First-principles data

We ran HSE06 on ordered AgAlSTe₀.₅Se₀.₅ (P1, No. 1) (P1 order with 50% unlike pairs) and found that its formation energy from the elements is -0.56 eV atom⁻¹.

We ran r²SCAN on CaPtGa₂O₅ (P1, No. 1) and found that its formation energy from the elements is -1.91 eV atom⁻¹.

We ran r²SCAN on VRh₃Ge₂ (Imma, No. 74) and found that its formation energy from the elements is -0.47 eV atom⁻¹.

We ran r²SCAN on Ti₂Mn₃Sb₂ (R3m, No. 160) and found that its formation energy from the elements is -0.26 eV atom⁻¹.

We ran r²SCAN on Sc₄InSbO (Cmcm, No. 63) and found that its formation energy from the elements is -1.41 eV atom⁻¹.

We ran r²SCAN+rVV10 on RbNaZrS₃ (C2/c, No. 15) and found that its formation energy from the elements is -1.70 eV atom⁻¹.

When Sc₂MgO (R3̄m, No. 166) is calculated with r²SCAN, the formation energy from the elements is -1.58 eV atom⁻¹.

We ran PBEsol on Li₂Cu₂In₈AsP₃S₈ (Pm, No. 6) and found that its formation energy from the elements is -0.53 eV atom⁻¹.

We ran PBEsol on FeCo₅Zn₂ (I4/mmm, No. 139) and found that its formation energy from the elements is 0.00 eV atom⁻¹.

We ran r²SCAN on TaMo₂Fe₉ (R3̄m, No. 166) and found that its formation energy from the elements is 0.17 eV atom⁻¹.

When Sr₃Sc₄O₉ (R3, No. 146) is calculated with HSE06, the formation energy from the elements is -3.36 eV atom⁻¹.

When ordered Ba₀.₂₅Ca₀.₇₅Se (Imma, No. 74) is calculated with LDA (remark: doubtful: it includes the strain energy of another functional's geometry), the formation energy from the elements is -2.13 eV atom⁻¹.

We ran r²SCAN+rVV10 on Rb3SbO3Se (R3c) and found that its formation energy from the elements is -1.53 eV atom⁻¹.

When MgNi₇Sb₂ (I4/mmm, No. 139) is calculated with r²SCAN, the formation energy from the elements is -0.02 eV atom⁻¹.

We ran vdW-DF2 on platinum manganese (P4/mmm, No. 123) and found that its formation energy from the elements is -0.47 eV atom⁻¹.

When Y₂AgIn₂ (C2/m, No. 12) is calculated with r²SCAN, the formation energy from the elements is -0.53 eV atom⁻¹.

We ran r²SCAN on WNiPt (Imm2, No. 44) and found that its formation energy from the elements is -0.21 eV atom⁻¹.

When TiGeO₄ (Cmmm, No. 65) is calculated with r²SCAN, the formation energy from the elements is -2.56 eV atom⁻¹.

When Hf₂Ti₄TaNb₂ (P1̄, No. 2) is calculated with r²SCAN, the formation energy from the elements is 0.07 eV atom⁻¹.

We ran HSE06 on Mg₅ZnSe₂Te₄ (P3m1, No. 156) and found that its formation energy from the elements is -1.07 eV atom⁻¹.

When Pb₃Ho₂Sn₃S₁₂ (Pmc2₁, No. 26) is calculated with r²SCAN, the formation energy from the elements is -1.02 eV atom⁻¹.

When Zr3Ta3N (Fd-3m) is calculated with r²SCAN, the formation energy from the elements is -0.51 eV atom⁻¹.

We ran r²SCAN+rVV10 on CsGaAl₂I₈ (R3̄, No. 148) and found that its formation energy from the elements is -0.89 eV atom⁻¹.

We ran vdW-DF-cx on Pt₇Cu₄ (P1̄, No. 2) (remark: doubtful: it includes the strain energy of another functional's geometry) and found that its formation energy from the elements is -0.09 eV atom⁻¹.